Calculated properties

[r2SCAN meta-GGA] Hf4C3S (P6_3/mmc): ratio of absorption cross-section to particle volume for a small sphere suspended in water at wavelengths of 400 to 700 nm = 18 μm²/μm³, ratio of absorption cross-section to particle volume for a small sphere suspended in water at wavelengths of 700 to 1350 nm = 5.6 μm²/μm³
[r2SCAN meta-GGA] Zr4ZnAlN2 (P-6m2): ratio of absorption cross-section to particle volume for a small sphere suspended in water at wavelengths of 400 to 700 nm = 15 μm²/μm³, ratio of absorption cross-section to particle volume for a small sphere suspended in water at wavelengths of 700 to 1350 nm = 5.1 μm²/μm³
[r2SCAN meta-GGA] CuLi2P (P6_3/mmc): ratio of absorption cross-section to particle volume for a small sphere suspended in water at wavelengths of 400 to 700 nm = 5.0 μm²/μm³, ratio of absorption cross-section to particle volume for a small sphere suspended in water at wavelengths of 700 to 1350 nm = 0.95 μm²/μm³
[r2SCAN meta-GGA] Pt5RuTi2 (Pbam): ratio of absorption cross-section to particle volume for a small sphere suspended in water at wavelengths of 400 to 700 nm = 6.0 μm²/μm³, ratio of absorption cross-section to particle volume for a small sphere suspended in water at wavelengths of 700 to 1350 nm = 2.8 μm²/μm³
[r2SCAN meta-GGA] Rh6SrGe4 (P-6m2): ratio of absorption cross-section to particle volume for a small sphere suspended in water at wavelengths of 400 to 700 nm = 15 μm²/μm³, ratio of absorption cross-section to particle volume for a small sphere suspended in water at wavelengths of 700 to 1350 nm = 4.6 μm²/μm³
[r2SCAN meta-GGA] Co4ZrSi2 (P4_2/mnm): ratio of absorption cross-section to particle volume for a small sphere suspended in water at wavelengths of 400 to 700 nm = 17 μm²/μm³, ratio of absorption cross-section to particle volume for a small sphere suspended in water at wavelengths of 700 to 1350 nm = 4.0 μm²/μm³
[r2SCAN meta-GGA] Rh3Co (P6_3/mmc): ratio of absorption cross-section to particle volume for a small sphere suspended in water at wavelengths of 400 to 700 nm = 8.0 μm²/μm³, ratio of absorption cross-section to particle volume for a small sphere suspended in water at wavelengths of 700 to 1350 nm = 2.3 μm²/μm³
[r2SCAN meta-GGA] Zn8HfSc2 (C2/m): ratio of absorption cross-section to particle volume for a small sphere suspended in water at wavelengths of 400 to 700 nm = 16 μm²/μm³, ratio of absorption cross-section to particle volume for a small sphere suspended in water at wavelengths of 700 to 1350 nm = 5.3 μm²/μm³
[r2SCAN meta-GGA] Ga4PtY (Cmcm): ratio of absorption cross-section to particle volume for a small sphere suspended in water at wavelengths of 400 to 700 nm = 12 μm²/μm³, ratio of absorption cross-section to particle volume for a small sphere suspended in water at wavelengths of 700 to 1350 nm = 4.1 μm²/μm³
[r2SCAN meta-GGA] Hf4PSe5 (C2/m): ratio of absorption cross-section to particle volume for a small sphere suspended in water at wavelengths of 400 to 700 nm = 18 μm²/μm³, ratio of absorption cross-section to particle volume for a small sphere suspended in water at wavelengths of 700 to 1350 nm = 5.0 μm²/μm³
[r2SCAN meta-GGA] In6IrSr (P4/mmm): ratio of absorption cross-section to particle volume for a small sphere suspended in water at wavelengths of 400 to 700 nm = 14 μm²/μm³, ratio of absorption cross-section to particle volume for a small sphere suspended in water at wavelengths of 700 to 1350 nm = 6.6 μm²/μm³
[r2SCAN meta-GGA] Co3Pt (Pmm2): ratio of absorption cross-section to particle volume for a small sphere suspended in water at wavelengths of 400 to 700 nm = 11 μm²/μm³, ratio of absorption cross-section to particle volume for a small sphere suspended in water at wavelengths of 700 to 1350 nm = 3.2 μm²/μm³